Calculations on Re$_3$Al$_2$Si$_4$ (space group C2) with DFT (PBEsol) yield a unit-cell volume (18 atoms) of 238.7 Å³.
Calculations on Ge$_2$O$_3$ (space group Pnma) with r2SCAN+rVV10 yield a volume of the conventional unit cell (Z = 4) of 245.9 Å³.
With r2SCAN meta-GGA, we obtain for ordered Ta$_{0.5}$Nb$_{0.5}$Pt$_2$ (space group C2/m) a unit cell volume (12 atoms) of 189.6 Å³ and a volume per atom of 15.80 Å³.
Calculations on MnCoPd$_2$Ge$_8$ (space group I4mm) with r2SCAN meta-GGA (remark: not the ground state) yield a unit cell volume (24 atoms) of 392.9 Å³.
Calculations on YCu2Sb2 (space group Cmcm) with r2SCAN meta-GGA yield a cell volume of 411.6 Å³ and a number of formula units Z of 4.
With DFT (PBEsol), we obtain for RuCo$_4$Ir$_3$ (space group Pmmm) a cell volume (Z = 1) of 96.46 Å³.
With r2SCAN meta-GGA, we obtain for Y4Pd2In5 (space group P2/m) a volume of the conventional unit cell (Z = 1) of 268.0 Å³.
Calculations on Cu$_2$BiAlSe$_4$ (space group I$\bar{4}$2m) with N12 yield a unit cell volume (Z = 2) of 386.9 Å³.
With r2SCAN meta-GGA, we obtain for LiLaO2 (space group P21/c) a volume of the conventional unit cell (16 atoms) of 209.4 Å³.
Calculations on Ta5Nb3N8 (space group Amm2) with r2SCAN meta-GGA yield a volume of the conventional unit cell of 339.8 Å³ and a number of formula units Z of 2.
With MACE-MPA-0 (machine-learned potential), we obtain for MgCdZnO3 (space group P-3m1) a volume of the conventional unit cell (Z = 2) of 133.0 Å³ and a volume per atom of 11.09 Å³.
With r2SCAN meta-GGA, we obtain for RbAu2 (space group Fd-3m) a cell volume V (24 atoms) of 574.1 Å³ and a volume per atom of 23.92 Å³.
With r2SCAN meta-GGA, we obtain for Sc$_6$Hf$_3$TiN$_8$ (space group Cm) a conventional cell volume of 456.1 Å³, a number of formula units Z of 2 and a volume per atom of 12.67 Å³.
With r2SCAN+rVV10, we obtain for C$_2$H$_7$IN$_6$ (space group Pna2$_1$) a unit cell volume (Z = 4) of 758.4 Å³.
Calculations on SrMg$_6$Ga$_2$ (space group P4/mmm) with r2SCAN meta-GGA yield a unit-cell volume of 211.4 Å³, a number of atoms in the cell of 9 and a volume per atom of 23.49 Å³.
With r2SCAN+rVV10, we obtain for Au2SbSe3 (space group C2/m) a unit cell volume of 602.2 Å³, a number of atoms in the cell of 24 and a volume per atom of 25.09 Å³.
Calculations on BaSrZr$_2$O$_6$ (space group Cmmm) with DFT (PBE) yield a unit cell volume of 294.1 Å³, a number of formula units Z of 2 and a volume per atom of 14.70 Å³.
With r2SCAN meta-GGA, we obtain for Zr$_2$PdH$_2$ (space group I4/mmm) a volume of the unit cell (Z = 2) of 129.2 Å³.
With r2SCAN meta-GGA, we obtain for Mg$_4$Zr$_4$Pd$_3$Pt$_5$ (space group Cm) a unit cell volume (32 atoms) of 571.0 Å³.
Calculations on SnGe$_2$S$_3$ (space group I4/mmm) with DFT (PBE) yield a cell volume (12 atoms) of 263.1 Å³.
Calculations on HfCuCd (space group P-62m) with DFT (PBEsol) yield a cell volume V of 155.0 Å³ and a number of formula units Z of 3.
Calculations on Hf2Nb2Cu (space group I4/mmm) with PET-OMat-S (machine-learned potential) yield a unit-cell volume of 184.4 Å³ and a number of formula units Z of 2.
Calculations on K$_2$P$_4$O$_{11}$ (space group Pba2) with r2SCAN meta-GGA yield a volume of the conventional unit cell of 523.3 Å³ and a number of formula units Z of 2.
Calculations on A15 trimolybdenum silicide with DFT (PBEsol) yield a volume of the conventional unit cell of 114.8 Å³ and a number of formula units Z of 2.